First-principles data

PrMo2Si2C in P4/mmm (-2.25% biaxial strain in the (001) plane) was studied in DFT-HSE06, where its average DOS within approximately ±0.2 eV of the Fermi level equals 0.318 states/eV per atom.
In3 S2 Se2 in C2/m (-1.5% biaxial strain in the (001) plane) was studied in SG4, where its average DOS within approximately ±0.2 eV of the Fermi level equals 0.193 states/eV per atom.
Within DFT-PBEsol, C1 Ge6 Si1 in P3m1 (-3.6% biaxial strain in the (0001) plane) is found to have an average DOS within approximately ±0.2 eV of the Fermi level of 0.107 states/eV per atom, an energy relative to the unstrained structure of 32.00 meV/atom and a mean in-plane stress σ_∥ (positive = tensile) of -7.518 GPa.
Si4 Ta1 Ti1 in Amm2 (on the lattice of ZrTiSi4) was studied in DFT (LDA), where its average DOS within approximately ±0.2 eV of the Fermi level equals 0.512 states/eV per atom.